Computed values

Crystal; Symmetry; Theory; Remark; Result
NaOsO3; Pm-3m; DFT-r2SCAN; -; total spin moment per formula unit 0.00 μB
Sc₂CrZrS₆; No. 146; DFT-r2SCAN; -; magnetic moment 4.0 μB/formula unit
Mn4FePtCo4; P4mm; DFT-r2SCAN; another spin order may be lower; magnetic moment 20.91 μB/formula unit
RbBaScH6; P-6; r2SCAN+rVV10; -; total spin moment 0.00 μB per formula unit
HoLuS₃; No. 155; DFT-r2SCAN; 4f moments left out; total magnetic moment 0.00 μB per formula unit
GdRu2; P63/mmc; revPBE; -; magnetic moment 6.77 μB/formula unit
FeNi₄; No. 87; DFT (LDA); -; magnetic moment 5.10 μB/formula unit
MnCo₄In₃; No. 12; DFT-PBEsol; another spin order may be lower; total spin moment 5.42 μB/formula unit
V2Mo2O11; P1; r2SCANh; -; magnetic moment 0.00 μB/formula unit
Ag₂GaAlO₄; No. 164; DFT-r2SCAN; -; magnetic moment per formula unit 0.00 μB
Rh₂BeGe; No. 225; r2SCAN+rVV10; -; total magnetic moment 0.00 μB per formula unit
TiCo2Al; P4/mmm; DFT-r2SCAN; "doubtful; another spin order may be lower"; total magnetic moment per formula unit 1.01 μB
MnZnSi; No. 139; DFT-PBEsol; doubtful; magnetic moment per formula unit 0.34 μB
AlCo; No. 129; DFT-PBEsol; another spin order may be lower; magnetic moment per formula unit 0.98 μB
EuCuIn₄; No. 63; DFT-r2SCAN; -; total spin moment 0.00 μB/formula unit
KNa₃RuO₅; No. 12; DFT-r2SCAN; -; total magnetic moment per formula unit 0.00 μB
Ba₂MoO₅; No. 33; r2SCAN+U; -; total magnetic moment 0.00 μB/formula unit
RbRuO3; R-3; DFT-r2SCAN; -; total spin moment 3.0 μB per formula unit
FeGe; No. 123; DFT-r2SCAN; -; net magnetic moment per formula unit 0.00 μB
Hg2PdAu2F18; P-3; r2SCAN+rVV10; -; magnetic moment 0.00 μB per formula unit
PtReTe4; P2/m; rev-vdW-DF2; another spin order may be lower; magnetic moment 0.61 μB per formula unit
Fe₂Mn; No. 139; DFT-r2SCAN; other calculations of this phase find no net moment; magnetic moment 7.78 μB per formula unit
Cd(NO₃)Cl; No. 62; r2SCAN+rVV10; -; total spin moment 0.00 μB/formula unit
Sr₃TeO₆; No. 148; DFT-r2SCAN; -; total spin moment 0.00 μB/formula unit